First-principles data

crystal; space group; method; result
Ba4Ga2TiTeO12; C2/m, No. 12; r2SCAN meta-GGA; total magnetic moment 0.00 μB per formula unit
Rb2MgNi2Se4; Fmmm, No. 69; r2SCAN+rVV10; total magnetic moment 0.00 μB/formula unit